ScRu₄Ga₃ in Im-3m by r2SCAN => unit cell volume (Z = 2) 225.3 Å³
Ag₂SnGeTe₄ in Fmm2 by optB88-vdW => unit cell volume 1081 Å³, number of formula units Z 4
BiPdO₂I in Cmcm by HSE06 => unit cell volume (Z = 4) 411.4 Å³
Ag₄ScSn₃Te₈ in R-3m by r2SCAN => unit cell volume (hexagonal axes, Z = 3) 1388 Å³
K₂B₄O₇ in P-1 by MS2 => unit cell volume (Z = 4) 621.4 Å³
Ba₂MnSbO₆ in I4/mmm by PBE => unit cell volume (20 atoms) 276.2 Å³
AlN in P4₂/mnm by r2SCAN => unit cell volume (Z = 4) 86.64 Å³
NaCoO₂ in Pmmn by PBE => unit cell volume 85.46 Å³, number of atoms in the cell 8
Sc₂CuGa₃ in P3m1 by PET-OMat-S (machine-learned potential) => unit cell volume (6 atoms) 105.3 Å³
Sn₃Si₄C₃ in R3m by r²SCAN+SOC => unit cell volume (hexagonal axes) 536.9 Å³, number of formula units Z 3
Mg₂GeHfO₆ in R3 by r2SCAN => unit cell volume (hexagonal axes, 30 atoms) 315.5 Å³
MgYCuGa in F-43m by BEEF-vdW => unit cell volume 313.8 Å³, number of atoms in the cell 16, volume per atom 19.61 Å³
rock-salt InSe by PBE+D3(BJ) => unit cell volume (Z = 4) 199.3 Å³, volume per atom 24.91 Å³
VRuRhPt in Pmmm by PET-OMat-S (machine-learned potential) => unit cell volume (Z = 1) 56.14 Å³, volume per atom 14.04 Å³
Ta₂RuPt in C2/m by PBEsol => unit cell volume 252.9 Å³, number of atoms in the cell 16
Sb4S3 in R-3m by r²SCAN+rVV10 => unit cell volume (hexagonal axes) 554.8 Å³, number of atoms in the cell 21
BeZn₃Te₄ in P-43m by r²SCAN+D3(BJ)-ATM => unit cell volume (8 atoms) 213.0 Å³
CsTl3Br4 in Cmmm by r²SCAN+rVV10 => unit cell volume 617.1 Å³, number of atoms in the cell 16, volume per atom 38.57 Å³
CsCa₂TaO₅ in Immm by r2SCAN => unit cell volume (Z = 2) 270.7 Å³
SrP₂O₆ in P2₁/c by r2SCAN => unit cell volume (Z = 8) 1000 Å³
Se2F in C2/m by PET-MAD-S 1.6+D3(BJ) (machine-learned potential) => unit cell volume (12 atoms) 230.3 Å³
Fe₃Al₄ in I4/mmm by HSE06 => unit cell volume (Z = 2) 190.1 Å³, volume per atom 13.58 Å³
NiTi₂ in Fm-3m by SevenNet-l3i5 (machine-learned potential) => unit cell volume (Z = 4) 198.0 Å³
Cd₂SeS in P-4m2 by PBEsol => unit cell volume (4 atoms) 105.9 Å³